Calculated properties

Q: What does r2SCAN+rVV10 give for CsOsH2Br8 (space group P-1, #2)?
A: The band gap pressure coefficient is -62.9 meV/GPa, the computed band gap volume deformation potential is 0.76 eV, the computed rate of change of the minimum vertical gap with the natural logarithm of volume is 1.14 eV, the fractional change in magnetic moment per fractional change in volume is 0.25 and the incompressibility K is 12.1 GPa.